DFT results

Task: estimate the rVV10 result for Cl [R-3m].
Answer: unit-cell volume (hexagonal axes) 166.9 Å³, number of atoms in the cell 6 and volume per atom 27.82 Å³

Task: estimate the r²SCAN+rVV10 result for tetragonal Sc4AsS4 [I4/m].
Answer: unit-cell volume 360.0 Å³ and number of atoms in the cell 18

Q: What does MACE-MPA-0+D3(BJ) (machine-learned potential) give for 3R-MoSSe?
A: The unit-cell volume (hexagonal axes) is 167.9 Å³, the number of formula units Z is 3 and the volume per atom is 18.65 Å³.

Task: estimate the DFT-PBE result for triclinic W6Ta [P-1].
Answer: unit-cell volume 114.9 Å³ and number of formula units Z 1

Task: estimate the DFT-PBEsol result for tetragonal MgTaCu2 [P4/mmm].
Answer: unit-cell volume 58.69 Å³ and number of formula units Z 1

Task: estimate the DFT-PBEsol result for wurtzite ZnS.
Answer: unit-cell volume (4 atoms) 76.69 Å³

Q: What does r²SCAN+D3(BJ) give for monoclinic LiH3S2 [C2/m]?
A: The unit-cell volume is 387.6 Å³ and the number of atoms in the cell is 24.

Q: What does DFT-r2SCAN give for CuMn4AlSe8 [F-43m]?
A: The unit-cell volume is 1193 Å³ and the number of formula units Z is 4.

Q: What does DFT-PBEsol give for NaScSn2O6 [P4/mmm]?
A: The unit-cell volume is 126.1 Å³ and the number of formula units Z is 1.

Task: estimate the DFT-PBEsol result for cubic ZrCoCuZn [F-43m].
Answer: unit-cell volume (Z = 4) 222.2 Å³

Task: estimate the DFT-PBE result for hexagonal AlP [P6_3/mmc].
Answer: unit-cell volume 79.58 Å³ and number of formula units Z 2

Task: estimate the PBEsol+D3(BJ)+U result for rhombohedral Be3ZnSTe3 [R3m].
Answer: unit-cell volume (hexagonal axes, Z = 3) 491.7 Å³ and volume per atom 20.49 Å³

Q: What does SevenNet-l3i5 (machine-learned potential) give for rhombohedral TlIF6 [R-3m]?
A: The unit-cell volume (hexagonal axes, Z = 3) is 463.2 Å³ and the volume per atom is 19.30 Å³.

Q: What does DFT-PBEsol give for hexagonal SnSi2 [P6_422]?
A: The unit-cell volume is 183.0 Å³ and the number of atoms in the cell is 9.

Task: estimate the DFT-r2SCAN result for TaRu2 [P-3m1].
Answer: unit-cell volume 45.18 Å³ and number of formula units Z 1

Task: estimate the SevenNet-l3i5 (machine-learned potential) result for hexagonal Fe2Re [P6_3/mmc].
Answer: unit-cell volume 141.1 Å³ and number of formula units Z 4